{"formula": "Fe2MgCu3O8", "sg": "R-3m, no. 166", "xc": "r²SCAN+U", "incompressibility [GPa]": 189}
{"formula": "SnGaAg2Ba", "sg": "Imm2, no. 44", "xc": "DFT-r2SCAN", "elastic shear modulus [GPa]": 20.5, "Young's modulus [GPa]": 54.6, "negative ratio of transverse to axial strain": 0.33, "calculated density [g/cm³]": 7.15, "bulk modulus [GPa]": 53.0, "A^U": 0.89}
{"formula": "Sn3PdLa3", "sg": "C2/m, no. 12", "xc": "DFT-r2SCAN", "saturation magnetization [T]": 0.041, "spin polarization at the Fermi level [%]": -55}
{"formula": "GeSi7", "sg": "P63mc, no. 186", "xc": "DFT-r2SCAN", "calculated density [g/cm³]": 2.74, "signed distance to the hull of all other phases (positive above) [meV/atom]": 16, "cohesive energy of the solid [eV per atom]": 4.55}
{"formula": "MoAu2Pd2Te5", "sg": "Cmcm, no. 63", "xc": "r²SCAN+rVV10", "V/N [Å³ per atom]": 23}
{"formula": "film of cubic CdTe(110) on half-Heusler YPtSb(110)", "xc": "r²SCAN+rVV10", "work of separation W_sep [J m-2]": 1.33, "minimum interfacial distance [Å]": 2.79, "interfacial dipole energy [eV]": 0.234}
{"formula": "Ga3La2Y", "sg": "P4/mmm, no. 123", "xc": "DFT-PBEsol", "incompressibility [GPa]": 63}
{"formula": "K2CsOCl", "sg": "P4/mmm, no. 123", "xc": "DFT-r2SCAN", "r²SCAN bandgap excluding SOC [eV]": 0.94}